DFT results

We ran r2SCAN on Mn$_2$Au$_4$Zn$_3$ [C2/m] and found that its density is 12.7 g/cm³.

When Sc$_2$MoO$_6$ [I-42m] (NSP calculation) is calculated with r2SCAN, the density is 4.29 g/cm³ and the cohesive energy is 6.44 eV/atom.

We ran r2SCAN on MgNiIn$_5$ [P4/mmm] (remark: elastically unstable) and found that its density is 7.07 g/cm³.

We ran r2SCAN+rVV10 on amorphous Ta61Y21Si18 oxide (remark: a learned potential made the glass) and found that its density is 6.222 g/cm³, its Young's modulus is 82.924 GPa, its mean coordination of the cations is 5.453, its mean bond length is 2.002 Å and its formation energy is -3.167 eV/atom.

We ran r2SCAN+rVV10 on Na$_2$SeO$_4$ [Fddd] and found that its density is 3.32 g/cm³ and its cohesive energy is 3.86 eV/atom. Experimentally, it has a density of 3.2 g/cm³.

When Bi$_2$Sn$_2$O$_5$ [P2$_1$] is calculated with r2SCAN+rVV10, the density is 8.17 g/cm³, the energy above competing phases is 63 meV/atom, the cohesive energy is 4.42 eV/atom and the states at Fermi level is 0.07 per eV per atom.

When ZnGe$_2$F$_6$ [C2/c] is calculated with r2SCAN+rVV10 (remark: elastically unstable), the density is 3.54 g/cm³.

When Ti$_6$VO$_{12}$ [R-3] is calculated with r2SCAN, the density is 4.64 g/cm³, the energy above competing phases is 41 meV/atom, the cohesive energy is 6.68 eV/atom and the states at Fermi level is 0.37 per eV per atom.

When RhVS$_3$ [R3c] is calculated with r2SCAN+rVV10, the density is 4.98 g/cm³, the energy above competing phases is 54 meV/atom, the cohesive energy is 4.89 eV/atom and the states at Fermi level is 0.09 per eV per atom.

We ran r2SCAN on BaTiAs$_2$ [I-4m2] and found that its density is 5.01 g/cm³, its energy above competing phases is 210 meV/atom and its cohesive energy is 4.11 eV/atom.

We ran r2SCAN on Pd$_2$AlSn$_3$ [Pn-3m] and found that its density is 7.779 g/cm³, its mean distance to the nearest neighbour is 2.744 Å, its lattice constant a is 6.337 Å, its mean distance from Al to its 4 nearest neighbours is 2.744 Å and its mean distance from Sn to its 4 nearest neighbours is 2.744 Å.

When AsS [P63mc] is calculated with rev-vdW-DF2, the density is 3.644 g/cm³, the mean distance to the nearest neighbour is 2.317 Å, the lattice constant a is 4.678 Å, the lattice constant c is 5.145 Å and the shortest distance from As to another atom is 2.317 Å. As measured, AsS (pararealgar, P21/c) has a density of 3.5 g/cm³ (from X-ray cell).

We ran r2SCAN on Ga$_2$AlN$_3$ [Imm2] and found that its density is 5.22 g/cm³, its energy above competing phases is 13 meV/atom and its cohesive energy is 4.91 eV/atom.

We ran r2SCAN+rVV10 on glassy antimony-sulfur (32 at.% Sb and 68 at.% S) and found that its density is 3.766 g/cm³ and its mean bond length is 2.446 Å.

We ran r2SCAN+rVV10 on Ca$_3$(TeO$_3$)$_2$Br$_2$ [C2/m] and found that its density is 3.97 g/cm³, its energy above competing phases is 60 meV/atom and its cohesive energy is 4.63 eV/atom.

When TiW2O7 [Cmmm] is calculated with r2SCAN+U+rVV10, the density is 6.97 g/cm³, the energy above competing phases is 201 meV/atom and the states at Fermi level is 0.10 per eV per atom.

We ran r2SCAN on YTi$_5$ [P-62m] and found that its density is 4.61 g/cm³.

When glassy Si$_{25.7}$Al$_{6.3}$Mg$_{5.5}$Ca$_{4.6}$O$_{31.8}$N$_{26.1}$ is calculated with r2SCAN+rVV10 (remark: a learned potential made the glass), the density is 2.87 g/cm³.

We ran r2SCAN on ordered Cd$_{0.5}$Zn$_{0.5}$SiAs$_2$ [I-4] and found that its density is 4.88 g/cm³, its energy above competing phases is 12 meV/atom and its cohesive energy is 3.15 eV/atom.

When GeSi7O16 [P3121] is calculated with r2SCAN, the density is 2.86 g/cm³, the energy above competing phases is 13 meV/atom and the cohesive energy is 6.28 eV/atom.

When rutile MgF$_2$ [P4$_2$/mnm] is calculated with r2SCAN, the density is 3.18 g/cm³, the energy above competing phases is -3803 meV/atom and the cohesive energy is 4.99 eV/atom. In experiments on it, the density is 3.148 g/cm³ (sellaite, artificial material) and the cohesive energy is 5.08 eV per atom.

When Ba$_3$In$_2$Sb$_4$ [Pnma] (NSP calculation) is calculated with r2SCAN, the density is 5.53 g/cm³ and the cohesive energy is 3.28 eV/atom.

We ran r2SCAN on Sc$_2$SnS$_4$ [Pnma] and found that its density is 3.70 g/cm³, its energy above competing phases is 34 meV/atom and its cohesive energy is 4.96 eV/atom.

When glassy Si$_{40.7}$O$_{14.8}$N$_{44.4}$ is calculated with r2SCAN+rVV10 (remark: a learned potential made the glass), the density is 2.91 g/cm³.